DFT results

monoclinic KLiBe2P2 [#12] | LC-ωPBE | unit cell volume 201.3 Å³ | number of atoms in the cell 12
SnSe2 [R-3m] | r2SCAN+rVV10 | unit cell volume (hexagonal axes) 241.0 Å³ | number of formula units Z 3